First-principles data

TbInSb2 [P3m1] by r²SCAN+rVV10 => unit-cell volume (4 atoms) 131.4 Å³, volume per atom 32.84 Å³
BaZnGe2Se6 [P1] by HSEsol => unit-cell volume 261.5 Å³, number of atoms in the cell 10
TlClO2 [P-421m, No. 113] by r²SCAN+rVV10 => unit-cell volume 142.3 Å³, number of formula units Z 2
Ti2Ni4Pd5Al [P4/mmm, No. 123] by LDA => unit-cell volume (Z = 1) 151.2 Å³, volume per atom 12.60 Å³
Zr3MoW2Si3 [Amm2] by HSEsol => unit-cell volume (Z = 2) 293.9 Å³
BaZnCm2O5 [I4/mcm, No. 140] by r2SCAN => unit-cell volume (36 atoms) 520.2 Å³
CuCo5 [Cmmm, No. 65] by PBEsol => unit-cell volume 126.6 Å³, number of formula units Z 2, volume per atom 10.55 Å³
PtAu [P-6m2, No. 187] by PBE => unit-cell volume 33.52 Å³, number of formula units Z 1, volume per atom 16.76 Å³
Li3Ag3PAs [P3m1] by MACE-MPA-0 (machine-learned potential) => unit-cell volume 137.7 Å³, number of formula units Z 1
Ta2NbMo5 [C2/m, No. 12] by r²SCAN+SOC => unit-cell volume 262.5 Å³, number of atoms in the cell 16, volume per atom 16.40 Å³
SrRh2Ge2 [P4/nmm, No. 129] by r2SCAN => unit-cell volume (10 atoms) 187.3 Å³
KZr2N3 [P-3m1] by HSE06 => unit-cell volume (6 atoms) 84.84 Å³, volume per atom 14.14 Å³
VP [Cmcm, No. 63] by PBEsol => unit-cell volume (8 atoms) 98.80 Å³, volume per atom 12.35 Å³
Na2AuCl [Fm-3m, No. 225] by LDA => unit-cell volume (16 atoms) 330.0 Å³
Hf2Ti4In3 [C2/m, No. 12] by PBEsol => unit-cell volume 344.2 Å³, number of formula units Z 2
Ir2ZnSi [P4/mmm, No. 123] by r2SCAN => unit-cell volume 53.35 Å³, number of formula units Z 1